Computed values

Calculations on Dy2FeB6 (dysprosium iron boride) (Pmma, orthorhombic) (double counting: fixed, bands: r2scan, kelvin: 600, wavelength: 5000) with r²SCAN+DMFT at 600 K with a fixed double counting (remark: 4f levels left out) yield an energy gap of the paramagnetic phase in the DMFT optical-response calculation of 0.0 eV, a DMFT-calculated reflectivity R at λ = 5000 nm of 64 %, an α_DMFT(λ = 5000 nm) of 10.7 per μm, a DMFT optical conductivity integrated up to 0.5 eV, normalized to the band-structure value of 112 %, a share of incident solar energy absorbed by a flat surface in DMFT of 52 % and a T_vis of a 10 nm metal film from DMFT of 25 %.
With HSE06 hybrid DFT, we obtain for the Rh-Cd-Au-Zn compound Rh2CdAu3Zn6 (I4mm, tetragonal) a formation energy of -0.34 eV/atom.
Calculations on NiIn2TiO6 (nickel indium titanium oxide) (R3, rhombohedral) with HSE06 hybrid DFT yield a largest magnitude of the magnetisation integrated over one Ni-centred atomic sphere of 1.71 μ_B.
Calculations on CaMg(TeO3)2 (C2/c, monoclinic) with r2SCAN meta-GGA yield a conduction-band effective mass of 1.90 m_e.
Calculations on the Ta-Ag compound Ta3Ag (Pm-3n, cubic) with HSE06 hybrid DFT yield a formation energy of 0.30 eV/atom.
Calculations on LuFe4Ge2 (lutetium iron germanide) (Pnnm, orthorhombic) with r2SCAN meta-GGA yield a shear elastic modulus of 66 GPa and a modulus of elasticity in tension of 168 GPa.
With r²SCAN+U+rVV10, we obtain for LiTlFe2Cl8 (lithium thallium iron chloride) (C2/m, monoclinic) an E_hull of 29 meV/atom, a crystal density of 3.16 g cm⁻³ and a formation enthalpy with spin-orbit coupling of -1.209 eV/atom.
Calculations on the Co-Fe compound CoFe7 (Fm-3m, cubic) with rVV10 (remark: doubtful) yield a volume per atom of 10.8 A^3/atom.
Calculations on Ag3Zn8Ga2 (R-3m) with r2SCAN meta-GGA yield a formation energy of 0.07 eV/atom.
Calculations on Fr2PdCl5 (francium palladium chloride) (P4/mmm, tetragonal) with HSE06 hybrid DFT yield a largest magnitude of the magnetisation integrated over one Pd-centred atomic sphere of 0.44 μ_B.
Calculations on the Sc-Rh-In compound Sc5Rh6In (Immm, orthorhombic) with r2SCAN meta-GGA yield a product of resistivity and electron mean free path along the least favourable axis of 30.3 ×10⁻¹⁶ Ω m².
Calculations on a S substitutional on P in Ag2P3 (silver phosphide) (C2/m, monoclinic) (Wyckoff site 8j, x = 0.17, y = 0.38, z = 0.68, optimal growth conditions for forming the defect) with r²SCAN with HSE06 band edges yield a defect formation energy at the valence band maximum (q = +1) of 0.42 eV, a defect formation energy at the valence band maximum (q = 0) of 1.32 eV and a defect formation energy at the valence band maximum (q = -1) of 2.25 eV.